crystal; symmetry; system; functional; remark; result
monoclinic Ag3OsBr6Cl2; C2/m, No. 12; -; r2SCAN+rVV10; -; Fermi-level DOS including spin-orbit effects 0.29 per eV per atom
rock-salt RbH; Fm-3m; -; r2SCAN+rVV10; -; "avg. Bader charge (Rb) 0.77 e; avg. Bader charge (H) -0.77 e"
cubic MoFeGe; F-43m, No. 216; -; r²SCAN; -; "energy above the hull (EAH) 70 meV per atom; E_coh 4.77 eV/atom; ρ 8.58 g/cc"
monoclinic NaBa2AlP3; C2/m, No. 12; -; r2SCAN+rVV10; -; "hole mass along the b-axis 0.33 m0; mh* along a 0.39 m0"
monoclinic BiIn2GaS6; C2/c, No. 15; -; r2SCAN+rVV10; -; "energy above the hull (EAH) 92 meV per atom; E_coh 3.56 eV/atom; ρ 4.66 g/cc; formation enthalpy with spin-orbit coupling -0.590 eV/atom"
ScMnPb; Pnma; -; vdW-DF-cx; -; "N(E) within ~0.4 eV of EF 0.943 states/eV per atom; maximum local spin moment 3.157 μB"
rhombohedral PtPd2Te6 (10-10) surface; R-3, No. 148; 8.1 Å thick film; DFT-LDA; doubtful: it includes the strain energy of another functional's geometry; E_surf 0.96 J m⁻²
Ca2Cu3; Immm; -; GGA-PBEsol; -; "lowest q = 0 optical phonon frequency ν_opt (minus sign if imaginary) 90.73 cm^-1; electron-phonon interaction constant lambda 0.228; electron mean free path at 300 K 11.98 nm"
monoclinic Li2MnCrSe4; P2/m, No. 10; -; HSE; -; computed band gap in one spin channel 2.48 eV
monoclinic Zr2Nb2C3 (101) surface; C2/m, No. 12; -; r²SCAN; -; vacuum work function 3.64 eV
tetragonal Ba3TaNb4O15; P4/mbm, No. 127; -; r²SCAN; -; "tantalum electric field gradient (Vzz) -9.70 ×10²¹ V/m²; Ta quadrupolar asymmetry parameter ηQ 0.92; magnitude of CQ(Ta) 743 MHz; highest NQR transition frequency for Ta 145 MHz; niobium electric field gradient (Vzz) 5.82 ×10²¹ V/m²; Nb quadrupolar asymmetry parameter ηQ 0.44"
monoclinic Li4Sr3Si2N6; C2/m, No. 12; -; r²SCAN; -; "electron Fröhlich coupling constant 3.08; Eb (electron polaron) 153 meV; αh 3.24; hole polaron binding energy 156 meV; polaron mass for holes 2.2 m0; effective LO phonon energy ħω_LO 47 meV"
Sr3SiO5; P4/ncc; (111) surface; r²SCAN; -; E_surf 1.11 J m⁻²
monoclinic ZrO2; P21/c; F on O's site next to Mg on Zr's site; r²SCAN; -; "lowest energy found relative to the nearest-neighbour configuration for defects 3.61 Å apart in charge state -1 0.55 eV; lowest energy found relative to the nearest-neighbour configuration for defects 3.75 Å apart in charge state -1 0.59 eV; lowest energy found relative to the nearest-neighbour configuration for defects 3.96 Å apart in charge state -1 0.56 eV; lowest energy found relative to the nearest-neighbour configuration for defects 4.31 Å apart in charge state -1 0.56 eV; lowest energy found relative to the nearest-neighbour configuration for defects 4.57 Å apart in charge state -1 0.56 eV; lowest energy found relative to the nearest-neighbour configuration for defects 4.81 Å apart in charge state -1 0.56 eV"
Sr3SeS2; Immm; holes; HSE06 + SOC; -; "peak τ-scaled power factor σS²/τ at 300 K 6.3 ×10¹⁰ W/(m K² s); peak τ-scaled power factor σS²/τ at 600 K 22 ×10¹⁰ W/(m K² s); peak τ-scaled power factor σS²/τ at 900 K 42 ×10¹⁰ W/(m K² s)"
Nb4GeC2S; P-6m2; -; r²SCAN; -; "mean atoms-in-molecules (AIM) basin volume for Nb 12.6 Å³; mean atoms-in-molecules (AIM) basin volume for Ge 20.2 Å³; mean atoms-in-molecules (AIM) basin volume for C 11.7 Å³; mean atoms-in-molecules (AIM) basin volume for S 18.8 Å³"
Nd2Te3; Pnma; (001) surface, ending in half a plane of Nd over Te, from the bulk band edges; r2SCAN+rVV10; 4f levels left out; E_vac − E_VBM 4.38 eV
trigonal Eu2O2S; P-3m1, No. 164; -; GGA-PBEsol; -; "N(E) within ~0.2 eV of EF 1.853 states/eV per atom; spin polarisation in the vicinity of the Fermi level 100 %; maximum local spin moment 6.079 μB"
hexagonal BaMo6Te6; P-6, No. 174; -; r2SCAN+rVV10; -; D(EF) 0.15 per eV per atom
monoclinic MnGaBrCl4; C2/m, No. 12; -; r2SCAN+U+rVV10; -; "electron effective mass parallel to the layers 0.52 m0; me* (DOS) 0.60 m0; effective density of states at the conduction band edge at 300 K 1.2e+19 per cm³; energy separation to the next conduction band of the same spin 0.21 eV; hole effective mass mh* 10 m0; in-plane hole mass 7.6 m0"
LuAg2; I4/mmm; -; MACE-MPA-0 (a learned potential that was trained on PBE), at its own relaxed structure and not DFT's; -; volume per atom 20.5 Å^3/atom
hexagonal La3AgSiS7; P6_3, No. 173; -; the study of doping limits (r2SCAN, against HSE06's band edges); -; depth of the n-type pinning level below the bottom of the conduction band 0.91 eV
Sc2RuGe2; P4/mbm; -; r²SCAN; elastically unstable; ρ 6.48 g/cc
tetragonal AgInCl4; I-4, No. 82; pressurized to 3 GPa; DD-r2SCANH; -; computed band gap Eg 5.13 eV